HfVCN (P-6m2) / r²SCAN (remark: doubtful) / resistivity from phonons at 300 K (in the basal plane) 50.69 μΩ cm / resistivity from phonons at 300 K (along c) 57.69 μΩ cm / electron-phonon coupling constant λ 0.163 / electrons' mean free path at 300 K 11.06 nm
Zr3RuAl3Sn2 (P-62m) / r²SCAN / resistivity from phonons at 300 K (in the basal plane) 76.65 μΩ cm / resistivity from phonons at 300 K (along c) 97.64 μΩ cm / electron-phonon coupling constant λ 0.590 / electrons' mean free path at 300 K 3.029 nm
BaMgZn2Al2 (P-3m1) / r²SCAN / resistivity from phonons at 300 K (in the basal plane) 25.49 μΩ cm / resistivity from phonons at 300 K (along c) 49.32 μΩ cm / electron-phonon coupling constant λ 0.556 / electrons' mean free path at 300 K 6.287 nm
PdIn (P6/mmm) / PBEsol / resistivity from phonons at 300 K (in the basal plane) 27.83 μΩ cm / resistivity from phonons at 300 K (along c) 4.029 μΩ cm / electron-phonon coupling constant λ 0.268 / electrons' mean free path at 300 K 15.64 nm
Ga3AlN2P2 (P3m1) / PBEsol (remark: doubtful) / resistivity from phonons at 300 K (in the basal plane) 48.62 μΩ cm / resistivity from phonons at 300 K (along c) 73.94 μΩ cm / electron-phonon coupling constant λ 0.204 / electrons' mean free path at 300 K 22.79 nm